formula	symmetry	case	theory	remark	result
ScCoAs2	P4/nmm	-	r2SCAN meta-GGA	-	energy of formation -0.77 eV/atom
SrGaSbO	P6_3mc	-	r2SCAN meta-GGA	-	field gradient Vzz (Sr) 7.95 ×10²¹ V/m²; field gradient's asymmetry (Sr) 0.00; quadrupole coupling size (Sr) 58.7 MHz; highest NQR line (Sr) 9.78 MHz; field gradient Vzz (Ga) -4.04 ×10²¹ V/m²; field gradient's asymmetry (Ga) 0.00
Zn4GeSb3	Pm-3m	on the lattice of Au4GeSb3	r2SCAN meta-GGA	-	density of states within about 0.2 eV of the Fermi level 0.457 states/eV per atom
Ca2W3O8	Cm	-	r2SCAN+U	-	energy above hull 170 meV/atom; density 7.69 g/cm³
cubic TiW (110) [bcc (110)]/zinc-blende AlSb (110)	-	-	r2SCAN+rVV10	this method failed a lab check: work of separation	work of separation 2.71 J/m²
Rb2Sc2NpSe6	C2/m	-	r2SCAN+rVV10	-	nearest neighbours (Sc–Se) 2.73 Å; nearest neighbours (Np–Se) 2.81 Å; nearest neighbours (Rb–Se) 3.38 Å
Pd4Ag5	C2/m	biaxially strained by -1.5% in the (001) plane	r2SCAN meta-GGA	-	lattice constant a 8.785 Å; lattice constant b 3.978 Å; lattice constant c 8.591 Å; density 11.13 g/cm³; mean distance to the nearest neighbour 2.788 Å; shortest distance from Ag to its first shell of neighbours 2.783 Å
NbSnS2Se2	R3m	at 3 GPa	rev-vdW-DF2	-	volume 20.7 Å³/atom
SnBiP2	R-3m	Mössbauer hyperfine parameters of 119Sn	r2SCAN meta-GGA	-	isomer shift against CaSnO3 or SnO2 (Sn) 2.38 mm/s; quadrupole splitting (Sn) -0.07 mm/s; field gradient Vzz (Sn) 0.89 ×10²¹ V/m²; field gradient's asymmetry (Sn) 0.00
VNi6Cu	P-6m2	-	r2SCAN meta-GGA	-	resistivity times mean free path along worst axis 20.3 ×10⁻¹⁶ Ω m²
HgCd2S3	Cmc2_1	La replacing Hg, growth conditions giving the lowest defect formation energy	r2SCAN+rVV10 with HSE06 band edges	-	formation energy with Fermi level in mid gap 0.83 eV
Li4TiS4	I-42m	-	AMSET (on r2SCAN's bands)	-	mobility of electrons in the cell 12.9 cm²/(V s); mobility of holes in the cell 6.0 cm²/(V s)